- sulvanite-type Cu3TaSe4 in P-43m: r2SCAN volume per atom 23 Å^3/atom
- WC-type NbN: PBEsol a-axis length 2.934 angstrom, c-axis length 2.855 angstrom, calculated density 8.342 g/cc, mean nearest-neighbour (NN) spacing 2.215 angstrom [measured: a = 2.95 Å (WC type, Nb-rich limit of homogeneity range); NbN (phase not stated): density 8.26 g/cm³ (pycnometry)]
- monoclinic NaAlSiO4 in Cc: r2SCAN calculated density 2.59 g/cc, cohesive energy 5.93 eV per atom [measured: NaAlSiO4 (soda anorthite): density 2.563 g/cm³ (298 K, artificial)]
- tetragonal In3P2N in I-4m2: HSE06 calculated lowest direct bandgap 0.337 eV
- tetragonal Cd2GeSe4 in I-4: r2SCAN+rVV10 calculated density 5.51 g/cc, cohesive energy 3.06 eV per atom
- Be incorporated into Al18Ga18N36: VASP (PBE+U) defect level above the VBM 0.8545 eV, hole capture barrier height 0.00398 eV, decimal logarithm of the coefficient of hole capture -4.73 cm³/s, T_peak (DLTS) 342 K
- trigonal Sn3CGe2 in P3m1: LDA lowest zone-center optical phonon frequency (negative if imaginary) 43.84 cm-1
- cubic Cu in Fm-3m, -0.75% (001) biaxial strain: PBEsol near-Fermi-level density of states (DOS, window half-width ≈ 0.2 eV) 0.297 states/eV per atom, average Fermi velocity 10.88 10⁵ m/s, isotropically averaged Drude plasma energy 9.135 eV, ħω_p,ab 9.132 eV, intraband plasma frequency ωp (E ∥ c) 9.140 eV, (ρλ)_avg over directions 6.471 10⁻¹⁶ Ω m² [measured: unstrained Cu (Fm-3m): plasma energy 9.04 eV (unscreened Drude value), plasma energy 9.3 eV (bulk)]
- monoclinic Ge2Bi2Se5 in Cm: PBEsol calculated band gap 0.3 eV
- triclinic TlGa3Ge4Te4 in P1, Zn_Ga defect (site 2 of 3), substitution level 1/6: PBE+D3(BJ) a-axis length 4.108 angstrom, lattice parameter b 7.125 angstrom, c-axis length 11.78 angstrom, average distance from the impurity site to the 4 nearest atoms 2.593 angstrom, change in average atomic volume -1.302 %
- monoclinic IrSeBr in C2/m: r2SCAN+D4 calculated density 8.47 g/cc, E_hull (compound itself excluded from the hull) 42 meV atom⁻¹
- cubic ordered LaSb0.25P0.75 in Pm-3m: PET-OMAD-S (machine-learned potential) ΔEf -1.3 eV per atom
- trigonal U2N2Se in P-3m1: r2SCAN volume per atom 18 Å^3/atom
- MoTe2 with 10^18.5 tantalum dopant atoms per cubic centimetre, synthesized at 650 °C with the anion share set to 0.3: VASP (PBEsol) log₁₀(p/cm⁻³) 18.36, acceptor ionization energy EA 0.0616 eV, base-10 logarithm of the equilibrium solubility in cm⁻³ 21.00, supersaturation (μ − μ_sat) -0.772 eV
- rhombohedral Hg3SnF6 in R-3: HSE06 calculated minimum direct band gap 3.36 eV
- cubic NaCd3 in Pm-3m: PBE magnetic moment per atom 0.0 μ_B/atom